First-principles data

Hf7ZrSi8 (Cmmm, No. 65) was studied in DFT-PBEsol, where its unit-cell volume equals 544.5 Å³, its number of atoms in the cell equals 32 and its volume per atom equals 17.01 Å³.
VGaO4 (Cmcm, No. 63) was studied in DFT-r2SCAN, where its unit cell volume equals 274.9 Å³ and its number of formula units Z equals 4.
Within DFT-PBEsol, Co6FeW (P4/mmm, No. 123) (remark: not the ground state; doubtful) is found to have a unit cell volume of 85.78 Å³ and a number of formula units Z of 1.
Within MACE-MPA-0 (machine-learned potential), GaAlRu2Mn2Nb2 (P-4m2, No. 115) is found to have a conventional cell volume of 115.8 Å³ and a number of formula units Z of 1.